intermetallic Ag4Au2Cu (space group No. 71) by GGA-PBEsol → volume of the unit cell (Z = 2) 224.7 Å³
BaCu3Mn4O12 (barium copper manganese oxide) (space group No. 204) by r²SCAN+U → conventional cell volume 400.4 Å³, number of atoms in the cell 40
Ca4SeTe3 (space group No. 65) by r2SCAN meta-GGA → volume of the unit cell 493.7 Å³, number of formula units Z 2, volume per atom 30.86 Å³
Fe4Pt3Pd2 (space group C2/m) by r2SCAN meta-GGA → volume of the unit cell (18 atoms) 252.8 Å³
PtAu2F6 (platinum gold fluoride) (space group No. 14) by r²SCAN+rVV10 → cell volume V 255.6 Å³, number of formula units Z 2
Ac2Lu4O8IBr (space group No. 139) by MACE-MPA-0+D3(BJ) (machine-learned potential) → volume of the unit cell 581.8 Å³, number of formula units Z 2
half-Heusler LiAlSi by AM05 → unit-cell volume (12 atoms) 207.7 Å³
Zn2SnGeAs4 (space group No. 82) by GGA-PBEsol → unit-cell volume 378.8 Å³, number of formula units Z 2